Computed values

* orthorhombic Ba₂SrHf₃O₉ in Cmmm: GGA-PBEsol cell volume (30 atoms) 429.0 Å³